crystal & space group & system & theory & remark & result \\
\hline
Ni$_{2}$ThSi$_{2}$ & I4/mmm, no. 139 & (001)-oriented surface, terminated by Th over Si & r2SCAN & - & work function 2.7 eV \\
Zn$_{2}$AuSc$_{2}$ & I4mm, no. 107 & - & r2SCAN & - & density of states at the Fermi level 0.46 per eV per atom \\
BaHCl & P4/nmm, no. 129 & electron carriers & HSE06 + SOC & - & peak thermoelectric power factor per relaxation time at 300 K 3.2 ×10¹⁰ W/(m K² s); peak thermoelectric power factor per relaxation time at 600 K 9.0 ×10¹⁰ W/(m K² s); peak thermoelectric power factor per relaxation time at 900 K 16 ×10¹⁰ W/(m K² s) \\
K3Pd3As2 & R-3m & - & r2SCAN+rVV10 & - & reflectance (λ = 450 nm) 18 %; reflectance (λ = 550 nm) 22 %; reflectance (λ = 633 nm) 38 %; reflectance (λ = 650 nm) 39 % \\
BaZnOS & Cmcm & - & derived from HSE06 and from an estimate of the branch point (r2SCAN) & - & shifted charge neutrality level (CNL) above the VBM 1.966 eV \\
CaZrO3 & Cmcm & - & r2SCAN & - & square root of the per-axis mean-square displacement (MSD) of Ca at 0 K 0.049 Å; square root of the per-axis mean-square displacement (MSD) of Zr at 0 K 0.033 Å; square root of the per-axis mean-square displacement (MSD) of O at 0 K 0.055 Å \\
La5Si2B8 & P4/mbm & - & r2SCAN & - & partial DOS of La 5d states at E$_{F}$ per eV and La atom 0.52; partial DOS of La 4f states at E$_{F}$ per eV and La atom 0.084; partial DOS of Si 3p states at E$_{F}$ per eV and Si atom 0.42; partial DOS of B 2p states at E$_{F}$ per eV and B atom 0.15 \\
FeNiPd6 & P4/mmm & - & r2SCAN & - & (ρλ)_max (worst transport axis) 10.5 ×10⁻¹⁶ Ω m²; degree of transport spin polarisation 55 % \\
Zr4AgZn & P4/mmm & - & r2SCAN & - & reflectance trough wavelength 570 nm; dip reflectance 54 % \\
AlP & P4$_{2}$/mnm, no. 136 & (100) in-plane biaxial strain of -3% & GFN1-xTB (tight binding) & - & E(ε) − E(0) 11.60 meV/atom; mean in-plane normal stress in the tension-positive convention -2.785 GPa \\
Ta$_{4}$FeNiO$_{12}$ & Cmmm, no. 65 & 300 K & r2SCAN+U & - & ω at 50% κ$_{ph}$ accumulation 74 cm⁻¹; ω at 90% κ$_{ph}$ accumulation 249 cm⁻¹ \\
SnAu$_{2}$Ag$_{2}$ & P3m1, no. 156 & - & MS0 & doubtful & electronic DOS in a window of about ±0.2 eV centered on the Fermi energy 0.339 states/eV per atom \\